Calculated properties

When ordered Zr₀.₅Ti₀.₅Fe (#123) is calculated with r²SCAN, the bare intraband plasma frequency ħω_p is 5.51 eV, the lowest plasmon excitation energy is 15.39 eV, the fraction of incident sunlight absorbed by an opaque specimen is 42 %, the visible light transmittance of a 10 nm film is 23 %, the width of the photon-energy range with hyperbolic dispersion is 0.00 eV and the mean interband ε″ (800–2500 nm) is 23.
When Mn₂RhSi (#119) is calculated with r²SCAN, the bare intraband plasma frequency ħω_p is 2.29 eV, the lowest plasmon excitation energy is 17.61 eV, the fraction of incident sunlight absorbed by an opaque specimen is 46 %, the visible light transmittance of a 10 nm film is 18 % and the mean interband ε″ (800–2500 nm) is 32.
We ran r²SCAN on BaPd₄Sn₁₂ (#204) and found that its bare intraband plasma frequency ħω_p is 3.18 eV, its lowest plasmon excitation energy is 12.88 eV, its localized surface plasmon resonance quality factor −ε_1/ε_2 at 633 nm is 0.31, its fraction of incident sunlight absorbed by an opaque specimen is 31 %, its visible light transmittance of a 10 nm film is 17 % and its mean interband ε″ (800–2500 nm) is 66.
We ran r2SCAN+rVV10 on FSeTe (#2) and found that its bare intraband plasma frequency ħω_p is 1.68 eV, its smallest principal Drude plasma energy ħω_p is 0.20 eV, its lowest plasmon excitation energy is 17.48 eV, its fraction of incident sunlight absorbed by an opaque specimen is 57 % and its width of the photon-energy range with hyperbolic dispersion is 0.45 eV.
When AgCa₂Pt₄Si₃ (#115) is calculated with r²SCAN, the bare intraband plasma frequency ħω_p is 4.74 eV, the smallest principal Drude plasma energy ħω_p is 3.95 eV, the lowest plasmon excitation energy is 14.32 eV, the localized surface plasmon resonance quality factor −ε_1/ε_2 at 633 nm is 0.57, the fraction of incident sunlight absorbed by an opaque specimen is 37 % and the visible light transmittance of a 10 nm film is 36 %.
When AuBa₃Pd (#12) is calculated with r²SCAN, the bare intraband plasma frequency ħω_p is 2.54 eV, the smallest principal Drude plasma energy ħω_p is 2.43 eV, the lowest plasmon excitation energy is 8.68 eV, the fraction of incident sunlight absorbed by an opaque specimen is 50 %, the visible light transmittance of a 10 nm film is 48 % and the width of the photon-energy range with hyperbolic dispersion is 0.00 eV.
We ran r²SCAN on ScZnZr (#107) and found that its bare intraband plasma frequency ħω_p is 2.96 eV, its smallest principal Drude plasma energy ħω_p is 1.94 eV, its lowest plasmon excitation energy is 14.42 eV, its fraction of incident sunlight absorbed by an opaque specimen is 42 %, its visible light transmittance of a 10 nm film is 23 % and its width of the photon-energy range with hyperbolic dispersion is 0.00 eV.
We ran r²SCAN on Nb₂Pd₃ (#139) and found that its bare intraband plasma frequency ħω_p is 5.55 eV, its smallest principal Drude plasma energy ħω_p is 4.29 eV, its lowest plasmon excitation energy is 10.77 eV, its localized surface plasmon resonance quality factor −ε_1/ε_2 at 633 nm is 0.62, its fraction of incident sunlight absorbed by an opaque specimen is 32 % and its visible light transmittance of a 10 nm film is 22 %.
When Au₂In₃Y (#26) is calculated with r²SCAN, the bare intraband plasma frequency ħω_p is 3.59 eV, the smallest principal Drude plasma energy ħω_p is 2.90 eV, the lowest plasmon excitation energy is 11.93 eV, the localized surface plasmon resonance quality factor −ε_1/ε_2 at 633 nm is 0.42, the fraction of incident sunlight absorbed by an opaque specimen is 30 % and the visible light transmittance of a 10 nm film is 16 %.
When AuSn₃Te₂ (#139) is calculated with r2SCAN+rVV10, the bare intraband plasma frequency ħω_p is 5.40 eV, the smallest principal Drude plasma energy ħω_p is 5.16 eV, the lowest plasmon excitation energy is 14.98 eV, the localized surface plasmon resonance quality factor −ε_1/ε_2 at 633 nm is 0.28, the fraction of incident sunlight absorbed by an opaque specimen is 30 % and the visible light transmittance of a 10 nm film is 13 %.
We ran r²SCAN on Mg₅Zr₃ (#123) and found that its bare intraband plasma frequency ħω_p is 3.73 eV, its smallest principal Drude plasma energy ħω_p is 2.70 eV, its lowest plasmon excitation energy is 13.16 eV, its localized surface plasmon resonance quality factor −ε_1/ε_2 at 633 nm is 1.3, its fraction of incident sunlight absorbed by an opaque specimen is 24 % and its visible light transmittance of a 10 nm film is 19 %.
When ordered Ta₀.₂Nb₀.₈C (#71) is calculated with r²SCAN, the bare intraband plasma frequency ħω_p is 7.44 eV, the smallest principal Drude plasma energy ħω_p is 7.26 eV, the lowest plasmon excitation energy is 18.10 eV, the localized surface plasmon resonance quality factor −ε_1/ε_2 at 633 nm is 0.36, the fraction of incident sunlight absorbed by an opaque specimen is 36 % and the visible light transmittance of a 10 nm film is 43 %.
We ran r²SCAN on Mg4Al3 (P6/mmm) and found that its bare intraband plasma frequency ħω_p is 8.04 eV, its smallest principal Drude plasma energy ħω_p is 7.31 eV, its lowest plasmon excitation energy is 12.93 eV, its localized surface plasmon resonance quality factor −ε_1/ε_2 at 633 nm is 2.3, its fraction of incident sunlight absorbed by an opaque specimen is 12 % and its visible light transmittance of a 10 nm film is 19 %.
When LaMg8Cu4 (I4/mmm) is calculated with r²SCAN, the bare intraband plasma frequency ħω_p is 4.12 eV, the smallest principal Drude plasma energy ħω_p is 3.98 eV, the lowest plasmon excitation energy is 11.49 eV, the localized surface plasmon resonance quality factor −ε_1/ε_2 at 633 nm is 0.75, the fraction of incident sunlight absorbed by an opaque specimen is 27 % and the visible light transmittance of a 10 nm film is 26 %.
We ran r²SCAN on BSi₃V₅ (#193) and found that its bare intraband plasma frequency ħω_p is 2.94 eV, its smallest principal Drude plasma energy ħω_p is 2.74 eV, its lowest plasmon excitation energy is 21.43 eV, its localized surface plasmon resonance quality factor −ε_1/ε_2 at 633 nm is 0.00, its fraction of incident sunlight absorbed by an opaque specimen is 42 % and its visible light transmittance of a 10 nm film is 25 %.
We ran r²SCAN on Co₂PdV₂ (#127) and found that its bare intraband plasma frequency ħω_p is 2.38 eV, its smallest principal Drude plasma energy ħω_p is 2.06 eV, its lowest plasmon excitation energy is 11.05 eV, its fraction of incident sunlight absorbed by an opaque specimen is 38 %, its visible light transmittance of a 10 nm film is 10 % and its width of the photon-energy range with hyperbolic dispersion is 0.00 eV.